Calculated properties

1. cubic VN (100)/monoclinic ScAl3N4 (010) [wurtzite (11-20)] interface: r²SCAN+rVV10 (remark: this method failed a lab check: work of separation) interfacial work of separation 1.08 J/m2
2. RuBiAs (space group P21/c): r²SCAN (remark: metallic, and in good metals electrons carry most of the heat) ratio of bulk modulus to shear modulus 2.62, longitudinal wave speed cL 4.08 km/s, transverse speed of sound 2.05 km/s, average sound velocity 2.30 km/s, Debye temperature TD 247 K, theoretical minimum κL 0.59 W/m-K
3. CaAu2O4 (space group I4_1/a): r²SCAN + SOC intrinsic σ/τ along the a axis at 900 K 7.1e-05 ×10¹⁸ per Ω m s, c-axis electrical conductivity per relaxation time σ/τ of the undoped material at 900 K 5.4e-05 ×10¹⁸ per Ω m s
4. CsHgBr3 (space group P3121): r²SCAN+rVV10 cesium 5p occupation number per atom 6.0, occupied Cs 5p band center relative to the valence band maximum -6.94 eV, mercury 5d occupation number per atom 9.9, occupied Hg 5d band center relative to the valence band maximum -5.84 eV, bromine 4p occupation number per atom 5.6, occupied Br 4p band center relative to the valence band maximum -1.46 eV
5. Pt2B (space group P63/mmc): r²SCAN cell volume per atom 12.8 Å³ per atom
6. V2MoO4 (space group P4_122): r²SCAN+U calculated minimum vertical gap between the valence and conduction bands 0.83 eV
7. Co2Ni9Zn (space group P4/mmm): r²SCAN optical dielectric constant (real part, 633 nm) -12, absorptive part ε2 of the complex permittivity for 633 nm light 23
8. Cs4In2SeCl9 (space group Cm), far pair: r²SCAN (remark: doubtful: the cells may be in different spin or electronic states, so their differences needn't come from the stated change) energy change ΔE on forming the pair from isolated defects -0.658 eV
9. IrRh2Al3 (space group P4/mmm): HSE12 calculated band gap 0.00 eV
10. Pb2GeO4 (space group P21/c): SevenNet-0 (machine-learned potential) cell volume per atom 16.9 Å³ per atom
11. CuTeSe2 (space group Cm): r²SCAN+rVV10 plasma frequency 2.90 eV, √⟨v_F²⟩ 5.45 ×10⁵ m/s, resistivity–mean free path product (ρλ) 33.4 ×10⁻¹⁶ Ω m², smallest intraband plasma frequency 0.92 eV, largest principal plasma frequency 4.67 eV, ρ × λ (best axis) 13.1 ×10⁻¹⁶ Ω m²
12. Sc9HfZr2 (space group P4/mmm): r²SCAN total DOS at the Fermi energy calculated with SOC 1.19 per eV per atom, E_coh (SOC) 4.35 eV per atom
13. LaBN2 (space group P-1): r²SCAN ε_elec from r2SCAN 6.25
14. a-O60Sc40, nitrogen interstitial, mean over sites: HSE06 (remark: this method missed its lab check; a learned potential made the glass) vertical charge transition level above the VBM, charge +1 to 0 4.61 eV, vertical CTL (+1 → 0) depth from the CBM 0.84 eV, vertical charge transition level above the VBM, charge 0 to +1 0.63 eV, vertical CTL (0 → +1) depth from the CBM 4.84 eV, vertical charge transition level above the VBM, charge 0 to -1 4.24 eV, vertical CTL (0 → -1) depth from the CBM 1.22 eV
15. Sc2O2Te (space group I4/mmm): r²SCAN elastic stiffness constant C11 230 GPa, elastic stiffness constant C12 58.5 GPa, elastic stiffness constant C13 41.0 GPa, elastic stiffness constant C33 157 GPa, elastic stiffness constant C44 19.4 GPa, elastic stiffness constant C66 78.9 GPa
16. Y3Fe5O12 (space group Ia-3d): r²SCAN+U density-of-states mass of conduction electrons 0.71 m_e, Nc at room temperature 1.5e+19 cm^-3, energy separation to the next conduction band of the same spin 0.57 eV, energy of the opposite-spin conduction band minimum above the CBM 0.60 eV, mh 1.7 m_e, valence band DOS mass 2.0 m_e
17. TaNi6In (space group P4/mmm), neutral nickel vacancy (next to 4 In and 8 Ni), 32-atom cell: PBEsol (remark: doubtful: the average over energy may be far from the value at the Fermi level itself, and can even change the other way) average DOS within approximately ±0.4 eV of the Fermi level 0.458 states/eV per atom
18. CaMg2Au4In (space group R-3m): r²SCAN partial DOS of Ca 3d states at EF per eV and Ca atom 0.41, partial DOS of Au 5d states at EF per eV and Au atom 0.057, partial DOS of In 5s states at EF per eV and In atom 0.096, partial DOS of In 5p states at EF per eV and In atom 0.54
19. KCrP2Se2S5 (space group C2): r²SCAN+rVV10 conduction-band effective mass 3.30 m_e
20. CoAl3O6 (space group Cm), (100) face, no spin: r²SCAN surface energy 1.02 J/m2
21. Gd2O3 (space group Ia-3), at 600 K: r²SCAN size of cubic forces relative to harmonic forces in per cent for classical thermal motion 21, percentage of the inverse lifetime of heat-carrying phonons due to four-phonon collisions 5, 100 × κC/(κP + κC) 17
22. PaGeSe3 (space group Pmc2_1): r²SCAN+rVV10 cell volume per atom 28.6 Å³ per atom
23. PbTiO3 (lead titanate) (space group C2/c), nitrogen substituting for oxygen, site 8f at 0.1 0.44 0.92: r²SCAN with HSE06 band edges E_ZPL (electron capture, initial charge 0) 2.97 eV, relaxation energy for electron capture in charge state 0 0.83 eV, mean phonon energy of the q → q − 1 electron-capture transition with q = 0 60 meV, lower limit on the Huang–Rhys factor for electron capture by a center of charge 0 13.9, classical electron capture barrier ΔEb (initial charge 0) 1.37 eV, PL band maximum ħω_max for radiative capture of a CBM electron in charge state 0 2.14 eV
24. Mg2ScMoO6 (space group P1): r²SCAN+U shortest Mo–O bond length 1.84 angstrom, shortest Mg–O bond length 2.00 angstrom, shortest Sc–O bond length 2.01 angstrom
25. Ca4N2S (space group Cmcm), electrons: r²SCAN + SOC maximum S²σ/τ at room temperature for abs(S) ≥ 100 μV/K 2.5 ×10¹⁰ W/(m K² s), maximum S²σ/τ at 600 K for abs(S) ≥ 100 μV/K 6.8 ×10¹⁰ W/(m K² s)
26. YB (space group R-3m): r²SCAN+rVV10 volume-normalised absorption cross-section of a small spherical particle in water over 400–700 nm 24 μm²/μm³, volume-normalised absorption cross-section of a small spherical particle in water over 700–1350 nm 8.6 μm²/μm³
27. collinsite (Ca2Mg(PO4)2·2H2O), holes: r²SCAN + SOC Seebeck coefficient S at T = 900 K and doping concentration 1e+18 cm⁻³ 812 uV/K, Seebeck coefficient S at T = 900 K and doping concentration 1e+19 cm⁻³ 614 uV/K, Seebeck coefficient S at T = 900 K and doping concentration 1e+20 cm⁻³ 416 uV/K, Seebeck coefficient S at T = 900 K and doping concentration 1e+21 cm⁻³ 224 uV/K
28. CsAg2TaS4 (space group Ama2): r²SCAN+rVV10 cesium 5p occupation number per atom 6.0, occupied Cs 5p band center relative to the valence band maximum -7.98 eV, silver 4d occupation number per atom 9.7, occupied Ag 4d band center relative to the valence band maximum -3.57 eV, tantalum 5d occupation number per atom 3.8, sulfur 3p occupation number per atom 4.7
29. Ca2AgGa7 (space group P-4m2): r²SCAN density 5.67 g/cc, E_hull (compound itself excluded from the hull) -2 meV atom⁻¹, cohesive energy Ec 3.11 eV per atom, density of states at the Fermi energy 0.23 per eV per atom
30. RbBiO2 (space group C2/c): r²SCAN elastic stiffness constant C44 13.9 GPa, elastic stiffness constant C55 32.6 GPa, elastic stiffness constant C66 10.7 GPa, elastic stiffness constant C15 -3.7 GPa, elastic stiffness constant C25 2.2 GPa, elastic stiffness constant C35 -7.6 GPa
31. Pd7In (space group Fm-3m): r²SCAN E_form -0.25 eV per atom
32. ScSn2TaO6 (space group Amm2): HSE06+BSE refractive index at 589 nm including excitonic effects 2.588